DFT results

GaLiTe₂ in R-3m, #166 by PET-MAD-S 1.6 (machine-learned potential) → unit cell volume (hexagonal axes, 12 atoms) 295.8 Å³, volume per atom 24.65 Å³
C14 Cr₂Ti in P6₃/mmc, #194 by r2SCAN → unit-cell volume (Z = 4) 158.9 Å³
Sb2SiO5 in C2/c by r2SCAN → cell volume (64 atoms) 1107 Å³
TiMgO₃ in R-3c, #167 by SevenNet-l3i5 (machine-learned potential) → unit-cell volume (hexagonal axes, Z = 6) 315.0 Å³
WFe₃V₄ in Im-3m, #229 by PBEsol → unit cell volume (16 atoms) 194.9 Å³
Hg2Zn3S5 in R3m by PBE0 → conventional cell volume (hexagonal axes) 665.7 Å³, number of atoms in the cell 30
AuKSe in Cmcm, #63 by HSE06 → unit-cell volume (12 atoms) 378.7 Å³
Th₂CuSmN₄ in P-3m1, #164 by r2SCAN → unit cell volume 138.8 Å³, number of formula units Z 1
CoBi2O6 in P-31m by HSE06 → cell volume (9 atoms) 114.2 Å³
Ir₂Hf₇Te₂ in Imm2, #44 by r2SCAN → unit-cell volume (22 atoms) 473.2 Å³, volume per atom 21.51 Å³
AlNiTh in P-62m, #189 by r2SCAN → volume of the conventional unit cell 173.7 Å³, number of formula units Z 3, volume per atom 19.30 Å³
BeLiSb in P4/nmm, #129 by r2SCAN → cell volume V (6 atoms) 108.6 Å³
SnGa₄Sb₂Te in I-4, #82 by r2SCAN+rVV10 → unit cell volume (Z = 2) 464.6 Å³, volume per atom 29.04 Å³
bcc Fe in Im-3m by PW91 → conventional cell volume (2 atoms) 22.62 Å³, volume per atom 11.31 Å³
VHfAlO₆ in Pna2₁, #33 by r2SCAN → unit cell volume (Z = 4) 352.1 Å³
AuV₈ in I4/mmm, #139 by PBEsol → unit cell volume (Z = 2) 240.5 Å³